Computed values

HSE06 predicts that Tl2HgUBr8 (P2/m) has a sizes of the largest moments within atomic spheres (U) of 1.93 μB. HSE06 gives SrCoSbO5 (C2/c) a sizes of the largest moments within atomic spheres (Co) of 2.93 μB and a sizes of the largest moments within atomic spheres (O) of 0.18 μB.